Q: What does DFT-LDA give for L12 ZrPt3 (ε_biax = +1.5% in the (001) plane, all other strains zero)?
A: The lowest optical phonon at the zone centre (negative if imaginary) is 109.4 cm⁻¹.

Task: estimate the r²SCAN+rVV10 result for Cs1 Lu1 Mg1 Se3 (Cmcm).
Answer: energy above hull 11 meV/atom, cohesive energy 4.34 eV/atom and density 5.25 g/cm³